Task: estimate the r2SCAN result for Sc3SiTe2 [Immm].
Answer: conventional cell volume 287.2 Å³ and number of atoms in the cell 12

Task: estimate the r2SCAN result for SnGeO4 [Pnc2].
Answer: cell volume V 125.9 Å³ and number of formula units Z 2

Task: estimate the LDA result for LiRhAl2 [Fm-3m].
Answer: unit-cell volume 209.7 Å³, number of formula units Z 4 and volume per atom 13.11 Å³

Q: What does rev-vdW-DF2 give for ReMoSe4 [Cm]?
A: The cell volume V (Z = 2) is 244.1 Å³.

Task: estimate the PBEsol result for W3Nb [Pm-3n].
Answer: unit-cell volume (Z = 2) 131.4 Å³

Q: What does r²SCAN+rVV10 give for CuBa10B5N12 [C2/m]?
A: The cell volume V (112 atoms) is 2184 Å³.

Q: What does PBEsol give for MnCr2C2 [Cmcm]?
A: The volume of the conventional unit cell (Z = 4) is 170.8 Å³.

Q: What does r²SCAN+rVV10 give for AlPS4 [P42/nmc]?
A: The unit-cell volume is 302.4 Å³, the number of atoms in the cell is 12 and the volume per atom is 25.20 Å³.